## Cu3MoO6 (P-1)
DFT (r2SCAN) results
remark: the magnetic order is undecided
net magnetic moment: 1.0 μB per formula unit

## BMoRh (Pnma)
DFT (r2SCAN) results
total magnetic moment: 0.00 μB/formula unit

## Co2KLaO6 (C2/c)
DFT (r2SCAN) results
magnetic moment: 0.00 μB per formula unit

## Br3Gd5O10Se2 (C2/m)
DFT (r2SCAN) results
remark: the magnetic order is undecided
net magnetic moment: 0.00 μB/formula unit

## Ba2IrNiO6 (P63mc)
DFT (r2SCAN) results
total spin moment per formula unit: 0.00 μB

## ErMgNi4 (F-43m)
DFT-PBE results
remark: 4f moments left out
net moment: 0.00 μB/formula unit

## Co3ZnSn2 (P-6m2)
DFT (r2SCAN) results
magnetic moment: 0.00 μB per formula unit

## Ca2(O2)F2 (P-3m1)
r2SCAN+rVV10 results
total magnetic moment per formula unit: 0.00 μB